Calculated properties

Task: estimate the r²SCAN result for Zr4N3H in R3m.
Answer: ω_log (r2SCAN) 30.8 meV, intrinsic London penetration depth 57 nm, coherence length ξ of the defect-free superconductor calculated with the r2SCAN functional 1385 nm and electron–phonon coupling constant times mean square phonon energy in r2SCAN 718 meV²

Q: What does PET-OMat-S (machine-learned potential) give for the Mg-Sc-Au compound MgSc2Au2 in P4/mbm?
A: The G_VRH is 34.07 GPa, the E_Hill is 90.01 GPa, the elastic constant C11 is 117.9 GPa, the elastic constant C12 is 68.45 GPa, the elastic constant C13 is 65.52 GPa and the elastic constant C33 is 119.1 GPa.